Simulation summary

Task: estimate the r2SCAN with HSE06 band edges result for a S-on-O substitution (S(O)) in AuAgO₂ (P2₁/c, #14) (in equilibrium with the competing phases the host would decompose into).
Answer: defect formation energy E^f for a mid-gap Fermi level 5.55 eV

Q: What does r2SCAN+U give for Co₃FrO₆ (C2/m, #12)?
A: The electron occupation of the 3d subshell per cobalt atom is 7.0, the occupied Co 3d band centre relative to the VBM is -2.88 eV, the electron occupation of the 2p subshell per oxygen atom is 4.9 and the occupied O 2p band centre relative to the VBM is -2.97 eV.